## beta-gallium sesquioxide (C2/m), Li-Zn pair (Li_Ga–Zn_Ga)
DFT (r2SCAN) results
remark: the host may rearrange around Li_Ga–Zn_Ga(+1)
transition level above valence band (+1/0): 0.28 eV

## monoclinic niobium(IV) oxide (NbO2) (P2_1/c), F substituting for O, site 4e at 0.4 0.2 0.61
hybrid DFT (HSE06) results
remark: further charges may be stable
transition level above valence band (+1/0): 1.17 eV
transition level below conduction band (+1/0): 0.01 eV

## triclinic Rb2Li2SiO4 (P-1), missing Si atom
r2SCAN with HSE06 band edges results
remark: further charges may be stable
transition level above valence band (-1/-2): 3.05 eV
transition level below conduction band (-1/-2): 2.68 eV
transition level above valence band (-2/-3): 4.53 eV
transition level below conduction band (-2/-3): 1.20 eV
transition level above valence band (-3/-4): 4.77 eV
transition level below conduction band (-3/-4): 0.96 eV

## orthorhombic germanous oxide (GeO) (Pca2_1), Ge interstitial
hybrid DFT (HSE06) results
transition level above valence band (+2/0): 0.74 eV
transition level below conduction band (+2/0): 1.97 eV
transition level above valence band (0/-1): 1.94 eV
transition level below conduction band (0/-1): 0.77 eV
transition level above valence band (-1/-2): 2.09 eV
transition level below conduction band (-1/-2): 0.63 eV

## cubic YSc3O6 (Ia-3), Sc interstitial
r2SCAN with HSE06 band edges results
remark: further charges may be stable
transition level above valence band (+3/+2): 4.08 eV
transition level below conduction band (+3/+2): 1.33 eV
transition level above valence band (+2/+1): 4.28 eV
transition level below conduction band (+2/+1): 1.13 eV

## triclinic ordered Hf0.5Ti0.5O2 (P-1), missing O atom, site 2i at 0.29 0.04 0.38
DD-RSH-CAM results
remark: further charges may be stable
transition level above valence band (+2/+1): 3.82 eV
transition level below conduction band (+2/+1): 2.24 eV
transition level above valence band (+1/0): 4.64 eV

## La2MgPtO6 (P21/c), Pt on Mg's site
DD-RSH-CAM results
transition level above valence band (+2/+1): 2.37 eV
transition level below conduction band (+2/+1): 2.67 eV
transition level above valence band (+1/0): 2.69 eV
transition level below conduction band (+1/0): 2.35 eV
transition level above valence band (0/-2): 3.60 eV
transition level below conduction band (0/-2): 1.44 eV

## stibnite-type bismuth sulphide, F substituting for S, site 4c at 0.21 0.25 0.31
hybrid DFT (HSE06) results
remark: further charges may be stable
transition level above valence band (+1/-1): 1.94 eV
transition level below conduction band (+1/-1): 0.04 eV

## rutile germanium(IV) oxide (P4_2/mnm), Si-vacancy pair (Si_Ge–v_Ge)
hybrid DFT (HSE06) results
remark: Si_Ge–v_Ge(-4) may not be converged; Si_Ge–v_Ge can rearrange into a lower defect
transition level above valence band (-3/-4): 2.12 eV
transition level below conduction band (-3/-4): 1.62 eV

## amorphous lanthanum-aluminum-oxygen (20 at.% La, 20 at.% Al and 60 at.% O), Zn substituting for Al, mean over sites
hybrid DFT (HSE06) results
remark: this method failed its lab check; a learned potential made the glass
transition level above valence band (0/-1): 0.99 eV
transition level below conduction band (0/-1): 4.28 eV

## cubic ordered Hg0.25Cd0.75Te (P-43m), Li substituting for Hg
hybrid DFT (HSE06) results
transition level above valence band (0/-1): 0.04 eV
transition level below conduction band (0/-1): 1.08 eV

## triclinic C20H10F2N2O2 (P-1), S substituting for F
r2SCAN+rVV10 with HSE06 band edges results
transition level above valence band (0/-1): 2.04 eV
transition level below conduction band (0/-1): 1.71 eV